NiGeS3 (No. 12) by r²SCAN+rVV10 => elastic constant (C11) 35.6 GPa, elastic constant (C12) 11.0 GPa, elastic constant (C13) 13.5 GPa, elastic constant (C22) 194 GPa, elastic constant (C23) 13.8 GPa, elastic constant (C33) 28.5 GPa
Y3Zr3NbN8 (R-3m) by r2SCAN => elastic constant (C11) 399 GPa, elastic constant (C12) 105 GPa, elastic constant (C13) 105 GPa, elastic constant (C33) 384 GPa, elastic constant (C44) 141 GPa, elastic constant (C14) -11.9 GPa
manganese thiocyanate (No. 12) by r²SCAN+rVV10 => elastic constant (C11) 109 GPa, elastic constant (C12) 13.1 GPa, elastic constant (C13) 8.4 GPa, elastic constant (C22) 33.2 GPa, elastic constant (C23) 12.2 GPa, elastic constant (C33) 25.0 GPa
Ti2Te2S (No. 11) by r2SCAN => elastic constant (C46) 1.2 GPa
Sr2PdSn2 (C2/m) by r2SCAN => elastic constant (C11) 69.6 GPa, elastic constant (C12) 32.4 GPa, elastic constant (C13) 32.1 GPa, elastic constant (C22) 89.7 GPa, elastic constant (C23) 35.2 GPa, elastic constant (C33) 81.0 GPa
HfTi2B4 (No. 71) by r2SCAN => elastic constant (C44) 215 GPa, elastic constant (C55) 224 GPa, elastic constant (C66) 257 GPa
Y3Cu4Ge2Si2 (Immm) by r2SCAN => elastic constant (C11) 221 GPa, elastic constant (C12) 74.0 GPa, elastic constant (C13) 52.7 GPa, elastic constant (C22) 202 GPa, elastic constant (C23) 51.8 GPa, elastic constant (C33) 218 GPa
Au4Si (No. 20) by r2SCAN => elastic constant (C44) 35.8 GPa, elastic constant (C55) 15.8 GPa, elastic constant (C66) 10.7 GPa
Ba(N3)Cl (No. 11) by r2SCAN => elastic constant (C46) 2.2 GPa
Nd3Ru4Ge13 (No. 223) by r2SCAN => elastic constant (C11) 195 GPa, elastic constant (C12) 77.3 GPa, elastic constant (C44) 58.7 GPa
Zr2PdCu3In2 (No. 115) by r2SCAN => elastic constant (C11) 222 GPa, elastic constant (C12) 63.8 GPa, elastic constant (C13) 119 GPa, elastic constant (C33) 172 GPa, elastic constant (C44) 79.7 GPa, elastic constant (C66) 26.6 GPa
Ti3Zn3C (No. 227) by r2SCAN => elastic constant (C11) 271 GPa, elastic constant (C12) 76.1 GPa, elastic constant (C44) 98.7 GPa
Mg2PdSi2 (C2/m) by r2SCAN => elastic constant (C46) 12.2 GPa
Sr3Cr2TiO9 (C2) by r²SCAN+U and PBEsol+U => elastic constant (C11) 354 GPa, elastic constant (C12) 107 GPa, elastic constant (C13) 103 GPa, elastic constant (C22) 346 GPa, elastic constant (C23) 102 GPa, elastic constant (C33) 354 GPa
Co4ZnSi3 (R3) by r2SCAN => elastic constant (C11) 379 GPa, elastic constant (C12) 139 GPa, elastic constant (C13) 128 GPa, elastic constant (C33) 360 GPa, elastic constant (C44) 125 GPa, elastic constant (C14) -1.0 GPa
SrSn2Br6·5H2O (C2/c) by r²SCAN+rVV10 => elastic constant (C11) 33.9 GPa, elastic constant (C12) 13.3 GPa, elastic constant (C13) 8.8 GPa, elastic constant (C22) 33.7 GPa, elastic constant (C23) 10.6 GPa, elastic constant (C33) 35.9 GPa
NbFe4Al (No. 216) by r2SCAN => elastic constant (C11) 253 GPa, elastic constant (C12) 102 GPa, elastic constant (C44) 112 GPa
ordered BaIn0.5Ga1.5 (No. 8) by r2SCAN => elastic constant (C11) 84.1 GPa, elastic constant (C12) 22.4 GPa, elastic constant (C13) 11.7 GPa, elastic constant (C22) 66.9 GPa, elastic constant (C23) 19.0 GPa, elastic constant (C33) 79.8 GPa
Ti(SeO3)2 (No. 146) by r²SCAN+rVV10 => elastic constant (C11) 109 GPa, elastic constant (C12) 35.4 GPa, elastic constant (C13) 13.3 GPa, elastic constant (C33) 31.7 GPa, elastic constant (C44) 14.9 GPa, elastic constant (C14) 5.1 GPa
YAg2AsSe4 (No. 10) by r2SCAN => elastic constant (C44) 32.4 GPa, elastic constant (C55) 18.2 GPa, elastic constant (C66) 14.8 GPa, elastic constant (C15) 0.5 GPa, elastic constant (C25) 3.4 GPa, elastic constant (C35) -10.6 GPa
Cu3AsSe2S2 (Fmm2) by r2SCAN => elastic constant (C11) 117 GPa, elastic constant (C12) 37.6 GPa, elastic constant (C13) 59.6 GPa, elastic constant (C22) 130 GPa, elastic constant (C23) 62.5 GPa, elastic constant (C33) 99.0 GPa
Pr3NS3 (No. 62) by r2SCAN => elastic constant (C11) 74.7 GPa, elastic constant (C12) 50.3 GPa, elastic constant (C13) 25.7 GPa, elastic constant (C22) 139 GPa, elastic constant (C23) 48.6 GPa, elastic constant (C33) 85.8 GPa
Sc2GaTe (No. 63) by r2SCAN => elastic constant (C11) 123 GPa, elastic constant (C12) 46.4 GPa, elastic constant (C13) 51.1 GPa, elastic constant (C22) 89.2 GPa, elastic constant (C23) 41.0 GPa, elastic constant (C33) 129 GPa
La7Sn3N2 (No. 65) by r2SCAN => elastic constant (C55) 38.3 GPa, elastic constant (C66) 32.3 GPa